Task: estimate the r2SCAN+rVV10 result for monoclinic Tl₃Bi₂UTe₆ (C2/m).
Answer: maximum spin moment within an atomic sphere 2.79 μ_B

Q: What does r²SCAN give for tetragonal CaY₂Co (P4/mmm)?
A: The maximum spin moment within an atomic sphere is 1.52 μ_B.

Q: What does r²SCAN give for tetragonal BaCoAgP (P4/nmm)?
A: The maximum spin moment within an atomic sphere is 0.65 μ_B.

Task: estimate the r2SCAN+rVV10 result for tetragonal Ce₂AsTe₃ (P-4m2).
Answer: maximum spin moment within an atomic sphere 0.95 μ_B and ΔE (lowest non-altermagnetic order minus lowest altermagnetic order) -95 meV per magnetic atom